Calculated properties

Formula, Space group, System, Theory, Remark, Acceptor charge transition level referenced to the VBM [eV], Energy separation between the deepest defect level and the nearest band edge [eV]
Bi14O20(SO4), Cm, copper incorporated on the bismuth sublattice, "r2SCAN, against HSE06's band edges", -, 1.52, 1.52
molybdenum disulfide (MoS2), P63/mmc, germanium incorporated on the sulfur sublattice, "r2SCAN+rVV10, against HSE06's band edges", relaxed again to a volume 9% larger than its try's, 0.03, 0.47